{"compound": "TiSiO4", "space_group": "F-43m", "method": "r2SCAN", "mean nearest-neighbour (NN) spacing [angstrom]": 1.649, "average distance from the Ti site to its 4 nearest neighbors [angstrom]": 1.801}
{"compound": "Li3ScF6 (lithium scandium fluoride)", "space_group": "P321, no. 150", "method": "r2SCAN", "elastic shear modulus [GPa]": 35, "Young modulus [GPa]": 87}